First-principles data

| Compound | Symmetry | System | Functional | Remark | ε(+2/0) − E$_v$ [eV] | E$_c$ − ε(+2/0) [eV] |
|---|---|---|---|---|---|---|
| cinnabar-type HgSe | P3221 | Se vacancy | DD-RSH-CAM | further charges may be stable | 0.81 | 0.67 |